DFT results

vdW-DF2 gives SrYAl2Ga2 (space group Imm2) a volume of the conventional unit cell of 274.7 Å³ and a number of atoms in the cell of 12.

LDA predicts that SiGa (space group Fm$\bar{3}$m) has a unit-cell volume of 134.0 Å³ and a number of formula units Z of 4.

PBEsol predicts that GaAlInN$_3$ (space group P3m1) has a unit-cell volume of 60.49 Å³ and a number of atoms in the cell of 6.

PET-MAD-S 1.6 (machine-learned potential) gives Rb$_2$Sc$_2$F$_4$BrCl$_3$ (space group I4mm) a unit cell volume of 570.4 Å³, a number of atoms in the cell of 24 and a volume per atom of 23.77 Å³.